Simulation summary

Crystal & Method & Span between the two doping limits [eV] \\
\hline
orthorhombic calcium metastannate & derived from HSE06, and from the study of doping limits (r2SCAN, against HSE06's band edges) & 3.03 \\